Computed values

* ordered PbS₀.₅Se₀.₅ (space group I4₁/amd), (110) surface, 8.5-Å-thick slab: HISS+SOC surface ionisation energy 5.24 eV
* Sr₂IrO₅ (space group Pnma), (001) surface: r²SCAN+rVV10 surface ionisation energy 3.73 eV
* LaFeTeO₆ (space group P312), (21̄1̄2) surface: r²SCAN surface ionisation energy 5.75 eV
* SrLaO2(O2) (space group Cm), (11-1) surface, ending in O over O and SrLa, from the bulk band edges: r²SCAN surface ionisation energy 5.16 eV
* BiTiTaO6 (space group P-31c), (10-10) surface, ending in half a plane of Bi2O4 over TiTa, from the bulk band edges: r²SCAN surface ionisation energy 5.52 eV
* KAuSe (space group Cmcm), (010) surface, 16.3-Å-thick slab: HSE surface ionisation energy 4.98 eV
* BaCuP₂O₇ (space group P1̄), (001) surface, outermost layer BaO, subsurface PO₂, from the bulk band edges: r²SCAN surface ionisation energy 5.69 eV
* LiHSO₄ (space group P2₁/c), (100) surface, outermost layer H, subsurface O and S, from the bulk band edges: r²SCAN+rVV10 surface ionisation energy 7.40 eV